## hexagonal Co3 Ga2 Sr1 in P6/mmm, hexagonal
r2SCAN results
total spin moment: 3.5 μB per formula unit

## orthorhombic Cu1 Mn3 Zn4 in Cmmm, orthorhombic
WC results
remark: another spin order may be lower
net magnetic moment: 8.46 μB per formula unit